Calculated properties

IrAs3 in Im-3, interstitial H, in the growth that favours it most; r2SCAN with HSE06 band edges; energy of formation for net charge +1 with the electron chemical potential at the VBM: 1.89 eV; energy of formation for net charge 0 with the electron chemical potential at the VBM: 1.75 eV; energy of formation for net charge -1 with the electron chemical potential at the VBM: 2.40 eV
yttrium cobalt oxide YCo3O6 in C2/m, vacant oxygen site, site 8j at 0.23 0.33 0.69, in equilibrium with the phases into which the crystal would decompose; r2SCAN with HSE06 band edges; energy of formation for net charge +1 with the electron chemical potential at the VBM: 1.54 eV; energy of formation for net charge 0 with the electron chemical potential at the VBM: 3.17 eV; energy of formation for net charge -1 with the electron chemical potential at the VBM: 6.19 eV; energy of formation for net charge -2 with the electron chemical potential at the VBM: 9.78 eV
orthorhombic ZnGeN2 in Pna21, Cr on Zn's site, in equilibrium with the phases into which the crystal would decompose; r2SCAN with HSE06 band edges; energy of formation for net charge +3 with the electron chemical potential at the VBM: -1.28 eV; energy of formation for net charge +2 with the electron chemical potential at the VBM: -1.57 eV; energy of formation for net charge +1 with the electron chemical potential at the VBM: -0.30 eV; energy of formation for net charge 0 with the electron chemical potential at the VBM: 2.10 eV; energy of formation for net charge -1 with the electron chemical potential at the VBM: 5.74 eV
calcium ferrite-type magnesium aluminate, vacant aluminum site, site 4c at 0.06 0.25 0.38, in the growth that favours it most; r2SCAN with HSE06 band edges (remark: further charges may be stable); energy of formation for net charge +1 with the electron chemical potential at the VBM: 3.99 eV; energy of formation for net charge 0 with the electron chemical potential at the VBM: 5.25 eV; energy of formation for net charge -1 with the electron chemical potential at the VBM: 6.69 eV; energy of formation for net charge -2 with the electron chemical potential at the VBM: 7.19 eV; energy of formation for net charge -3 with the electron chemical potential at the VBM: 10.14 eV
magnesium zinc phosphide Mg2ZnP2 in P3m1, zinc-on-phosphorus antisite, site 1a at 0 0 0.61, in the growth that favours it most; r2SCAN with HSE06 band edges (remark: further charges may be stable); energy of formation for net charge +3 with the electron chemical potential at the VBM: 0.46 eV; energy of formation for net charge +2 with the electron chemical potential at the VBM: 1.02 eV; energy of formation for net charge +1 with the electron chemical potential at the VBM: 1.45 eV; energy of formation for net charge 0 with the electron chemical potential at the VBM: 2.25 eV; energy of formation for net charge -1 with the electron chemical potential at the VBM: 3.22 eV; energy of formation for net charge -2 with the electron chemical potential at the VBM: 4.55 eV
W3Se4S2 in P-6m2, sulfur-on-selenium antisite, site 2g at 0 0 0.4, in the growth that favours it most; r2SCAN+rVV10 with HSE06 band edges (remark: The perfect crystal gains by a distortion that a defect or a carrier set off in another calculation, so it is probably unstable at 0 K, and these numbers are for the undistorted form); energy of formation for net charge 0 with the electron chemical potential at the VBM: -0.01 eV
krieselite (Al2GeO4F2), germanium-site gallium, in the growth that favours it most; r2SCAN with HSE06 band edges (remark: further charges may be stable); energy of formation for net charge 0 with the electron chemical potential at the VBM: 0.99 eV; energy of formation for net charge -1 with the electron chemical potential at the VBM: 3.30 eV
AgAlO2 in P63/mmc, F on O's site, in equilibrium with the phases into which the crystal would decompose; r2SCAN with HSE06 band edges (remark: further charges may be stable); energy of formation for net charge +1 with the electron chemical potential at the VBM: -0.11 eV
GeNb2O6 in Cc, oxygen-site nitrogen, site 4a at 0.06 0.08 0.29, in the growth that favours it most; r2SCAN with HSE06 band edges; energy of formation for net charge +1 with the electron chemical potential at the VBM: 1.78 eV; energy of formation for net charge 0 with the electron chemical potential at the VBM: 2.41 eV; energy of formation for net charge -1 with the electron chemical potential at the VBM: 3.33 eV
Ag2Al2Se3S in C2, Se vacancy, site 2a at 0 0.71 0, in the growth that favours it most; r2SCAN with HSE06 band edges; energy of formation for net charge +2 with the electron chemical potential at the VBM: 0.55 eV; energy of formation for net charge +1 with the electron chemical potential at the VBM: 2.29 eV; energy of formation for net charge 0 with the electron chemical potential at the VBM: 2.17 eV; energy of formation for net charge -1 with the electron chemical potential at the VBM: 4.25 eV; energy of formation for net charge -2 with the electron chemical potential at the VBM: 6.86 eV
indium molybdenum oxide In2MoO6 in P42/mnm, vacant oxygen site, site 4f at 0.28 0.28 0, in the growth that favours it most; r2SCAN with HSE06 band edges (remark: further charges may be stable); energy of formation for net charge +2 with the electron chemical potential at the VBM: -3.73 eV; energy of formation for net charge +1 with the electron chemical potential at the VBM: -1.73 eV
Zn2Ge2As3P in C2, Sb on Ge's site, in the growth that favours it most; r2SCAN with HSE06 band edges; energy of formation for net charge +1 with the electron chemical potential at the VBM: 0.33 eV; energy of formation for net charge 0 with the electron chemical potential at the VBM: 1.46 eV; energy of formation for net charge -1 with the electron chemical potential at the VBM: 2.92 eV; energy of formation for net charge -2 with the electron chemical potential at the VBM: 4.85 eV
wolframite-type indium vanadate, indium-site cobalt, in the growth that favours it most; r2SCAN with HSE06 band edges (remark: further charges may be stable); energy of formation for net charge +3 with the electron chemical potential at the VBM: -1.61 eV; energy of formation for net charge +1 with the electron chemical potential at the VBM: -0.12 eV; energy of formation for net charge 0 with the electron chemical potential at the VBM: 0.96 eV; energy of formation for net charge -1 with the electron chemical potential at the VBM: 2.74 eV
CuAsO4 in C2/m, vacant arsenic site, in equilibrium with the phases into which the crystal would decompose; r2SCAN+rVV10 with HSE06 band edges (remark: further charges may be stable); energy of formation for net charge +1 with the electron chemical potential at the VBM: 3.57 eV; energy of formation for net charge 0 with the electron chemical potential at the VBM: 4.46 eV; energy of formation for net charge -1 with the electron chemical potential at the VBM: 6.04 eV
Sr2ZnBiP in P21/m, Dy on Sr's site, site 2e at 0.23 0.25 0.97, in the growth that favours it most; r2SCAN+rVV10 with HSE06 band edges; energy of formation for net charge +1 with the electron chemical potential at the VBM: 0.79 eV; energy of formation for net charge 0 with the electron chemical potential at the VBM: 1.45 eV
Bi2TeS2 in R3m, sulfur-on-bismuth antisite, site 3a at 0 0 0, in the growth that favours it most; r2SCAN+rVV10 with HSE06 band edges; energy of formation for net charge +1 with the electron chemical potential at the VBM: 0.78 eV; energy of formation for net charge 0 with the electron chemical potential at the VBM: 1.48 eV; energy of formation for net charge -1 with the electron chemical potential at the VBM: 2.19 eV